ScRh/H-terminated diamond (111) Schottky contact / r²SCAN with HSE06 band edges (remark: this method failed its lab check) / ΦBn 3.91 eV / ΦBp 1.38 eV
GeO2 (10-11) [P3121] with a Li (100) [Im-3m] overlayer / r²SCAN+rVV10 with HSE06 band edges (remark: this method failed a lab check: a barrier's change between two metals on one substrate) / ΦBn 0.0969 eV / ΦBp 5.34 eV